With r2SCAN, we obtain for orthorhombic YRuGe2 [Immm] an electron occupation of the 4d subshell per yttrium atom of 2.0, a barycentre of the filled part of the Y 4d band referenced to the Fermi energy of -2.48 eV, an electron occupation of the 4d subshell per ruthenium atom of 7.5, a barycentre of the filled part of the Ru 4d band referenced to the Fermi energy of -2.20 eV, an electron occupation of the 4s subshell per germanium atom of 1.4 and a barycentre of the filled part of the Ge 4s band referenced to the Fermi energy of -8.68 eV.
Calculations on monoclinic CdBeSSe [Cm] with PET-OMat-S (machine-learned potential) yield a ΔEf of -0.7 eV per atom.
Calculations on orthorhombic NdScO3 [Pnma] with r2SCAN yield an avg. Bader charge (Nd) of 2.18 e, an avg. Bader charge (Sc) of 2.07 e and an avg. Bader charge (O) of -1.42 e.
Calculations on a Ca atom occupying a Na lattice site (CaNa) in O3-NaRhO2 with r2SCAN with HSE06 band edges (remark: further charges may be stable) yield a no-phonon line energy for hole trapping by the defect in charge state 0 of 2.49 eV, an E_rel (h⁺ capture at q = 0) of 0.80 eV, a mean phonon energy of the q → q + 1 hole-capture transition with q = 0 of 52 meV, a Huang–Rhys factor (lower bound) for hole capture in the 0 charge state of 15.5, a classical barrier ΔEb for non-radiative hole capture in the 0 charge state of 0.89 eV and a free-to-bound emission peak (radiative hole capture, initial q = 0) of 1.69 eV.
Calculations on P vacancy in Ga3AlP4 [P-43m] with HSE06 (remark: further charges may be stable) yield a charge-state transition level (+3/+1) referenced to the VBM of 0.31 eV, a charge-state transition level (+3/+1) under the CBM of 1.98 eV, a charge-state transition level (+1/−1) referenced to the VBM of 1.29 eV, a charge-state transition level (+1/−1) under the CBM of 1.00 eV, a charge-state transition level (−1/−3) referenced to the VBM of 2.11 eV and a charge-state transition level (−1/−3) under the CBM of 0.18 eV.
Calculations on orthorhombic Cr2MnRuN [Amm2] with r2SCAN yield a first-neighbor distance r(Cr–N) of 1.94 Å, a first-neighbor distance r(Mn–N) of 1.96 Å and a first-neighbor distance r(Cr–Ru) of 2.65 Å.
Calculations on MoTe2 [P21/m] (at 300 K) with r2SCAN+rVV10 yield a median mean free path of heat-carrying phonons of 58 nm, a median speed of heat-carrying phonons of 2.2 km/s and a median relaxation time of heat-carrying phonons of 23 ps.
With r2SCAN, we obtain for Eu5(PO4)3Cl [P63/m] a conduction-band effective mass parallel to the ab plane of 0.56 m_e and a c-axis electron effective mass of 0.46 m_e.